Compound & Symmetry & Case & Theory & H adsorption energy (r2SCAN) [eV] \\
\hline
HfTa2 & P63/mmc & (10-10) surface & r2SCAN meta-GGA & -1.266 \\